Computed values

* monoclinic LiCe2Ag3S6 (C2/m, no. 12): r2SCAN shifted to the HSE06 gap refractive index at 589 nm (at 16° from c) 3.01, refractive index at 589 nm (along b) 3.38, refractive index at 589 nm (at 25° from a) 3.63
* monoclinic Cs2Ce2PaSe6 (C2/m, no. 12): r2SCAN+rVV10 shifted to the HSE06 gap refractive index at 589 nm (perpendicular to the ab plane) 2.15, refractive index at 589 nm (along b) 2.44, refractive index at 589 nm (along a) 2.46
* orthorhombic ZrGeTeSe3 (Cmc2_1, no. 36): r2SCAN+rVV10 shifted to the HSE06 gap refractive index at 589 nm (along a) 3.48, refractive index at 589 nm (along b) 3.50, refractive index at 589 nm (along c) 3.72
* monoclinic HI3O8 (P2_1/c, no. 14): r2SCAN+rVV10 shifted to the HSE06 gap refractive index at 589 nm (along b) 2.11, refractive index at 589 nm (at 17° from a) 2.24, refractive index at 589 nm (at 50° from c) 2.39